DFT results

| crystal | symmetry | method | result |
|---|---|---|---|
| SiO<sub>2</sub> (silicon(IV) oxide) | #20 | DFT-r2SCAN | Si 3p orbital occupancy per atom 0.9; mean energy of the filled silicon 3p states measured from the valence band edge -4.62 eV; O 2p orbital occupancy per atom 5.2; mean energy of the filled oxygen 2p states measured from the valence band edge -2.73 eV |
| V<sub>5</sub>Rh<sub>4</sub>Ir | #123 | DFT-r2SCAN | V 3d orbital occupancy per atom 3.8; barycentre of the filled part of the V 3d band referenced to the Fermi energy -2.04 eV; Rh 4d orbital occupancy per atom 8.2; barycentre of the filled part of the Rh 4d band referenced to the Fermi energy -3.26 eV; Ir 5d orbital occupancy per atom 7.9; barycentre of the filled part of the Ir 5d band referenced to the Fermi energy -3.63 eV |
| NiRu<sub>2</sub>Pt | #51 | DFT-r2SCAN | Ni 3d orbital occupancy per atom 8.8; barycentre of the filled part of the Ni 3d band referenced to the Fermi energy -1.84 eV; Ru 4d orbital occupancy per atom 7.1; barycentre of the filled part of the Ru 4d band referenced to the Fermi energy -3.29 eV; Pt 5d orbital occupancy per atom 8.9; barycentre of the filled part of the Pt 5d band referenced to the Fermi energy -3.94 eV |
| Ba<sub>4</sub>Co<sub>2</sub>Se<sub>4</sub>I<sub>5</sub> | #87 | r²SCAN+rVV10 | Ba 5p orbital occupancy per atom 6.0; mean energy of the filled barium 5p states measured from the valence band edge -13.43 eV; Co 3d orbital occupancy per atom 7.5; mean energy of the filled cobalt 3d states measured from the valence band edge -2.83 eV; Se 4p orbital occupancy per atom 4.9; mean energy of the filled selenium 4p states measured from the valence band edge -2.89 eV |
| knorringite (Mg<sub>3</sub>Cr<sub>2</sub>Si<sub>3</sub>O<sub>12</sub>) | - | r²SCAN+U | Cr 3d orbital occupancy per atom 4.1; mean energy of the filled chromium 3d states measured from the valence band edge -2.12 eV; Si 3p orbital occupancy per atom 0.9; mean energy of the filled silicon 3p states measured from the valence band edge -5.32 eV; O 2p orbital occupancy per atom 5.2; mean energy of the filled oxygen 2p states measured from the valence band edge -3.71 eV |
| W<sub>5</sub>Mo<sub>7</sub> | #12 | DFT-r2SCAN | W 5d orbital occupancy per atom 4.8; barycentre of the filled part of the W 5d band referenced to the Fermi energy -3.15 eV; Mo 4d orbital occupancy per atom 5.2; barycentre of the filled part of the Mo 4d band referenced to the Fermi energy -3.05 eV |
| Ca<sub>2</sub>Pd<sub>4</sub>GeSi | #164 | DFT-r2SCAN | Pd 4d orbital occupancy per atom 9.4; barycentre of the filled part of the Pd 4d band referenced to the Fermi energy -3.40 eV; Ge 4s orbital occupancy per atom 1.5; barycentre of the filled part of the Ge 4s band referenced to the Fermi energy -9.04 eV; Ge 4p orbital occupancy per atom 3.1; barycentre of the filled part of the Ge 4p band referenced to the Fermi energy -3.31 eV |
| Ca<sub>3</sub>Zn<sub>3</sub>Al<sub>2</sub> | #62 | DFT-r2SCAN | Zn 3d orbital occupancy per atom 10; barycentre of the filled part of the Zn 3d band referenced to the Fermi energy -7.39 eV; Al 3p orbital occupancy per atom 3.5; barycentre of the filled part of the Al 3p band referenced to the Fermi energy -2.20 eV |
| SrLaPd2Sb2 | P-3m1 | r²SCAN+rVV10 | La 5d orbital occupancy per atom 2.0; barycentre of the filled part of the La 5d band referenced to the Fermi energy -2.27 eV; La 4f orbital occupancy per atom 0.2; barycentre of the filled part of the La 4f band referenced to the Fermi energy -1.46 eV; Pd 4d orbital occupancy per atom 9.4; barycentre of the filled part of the Pd 4d band referenced to the Fermi energy -2.75 eV |
| Pt<sub>2</sub>HfGe | #63 | DFT-r2SCAN | Pt 5d orbital occupancy per atom 8.9; barycentre of the filled part of the Pt 5d band referenced to the Fermi energy -4.32 eV; Hf 5d orbital occupancy per atom 2.9; barycentre of the filled part of the Hf 5d band referenced to the Fermi energy -3.49 eV; Ge 4s orbital occupancy per atom 1.4; barycentre of the filled part of the Ge 4s band referenced to the Fermi energy -10.26 eV |
| Ti2CrNiIr2Al2 | P-4m2 | DFT-r2SCAN | Ir 5d orbital occupancy per atom 8.0; barycentre of the filled part of the Ir 5d band referenced to the Fermi energy -3.87 eV; Al 3p orbital occupancy per atom 2.5; barycentre of the filled part of the Al 3p band referenced to the Fermi energy -4.01 eV |
| Rb<sub>3</sub>NaIr<sub>2</sub>O<sub>8</sub> | #12 | DFT-r2SCAN | Rb 4p orbital occupancy per atom 6.0; mean energy of the filled rubidium 4p states measured from the valence band edge -10.48 eV; Ir 5d orbital occupancy per atom 6.1; mean energy of the filled iridium 5d states measured from the valence band edge -5.81 eV; O 2p orbital occupancy per atom 4.9; mean energy of the filled oxygen 2p states measured from the valence band edge -3.94 eV |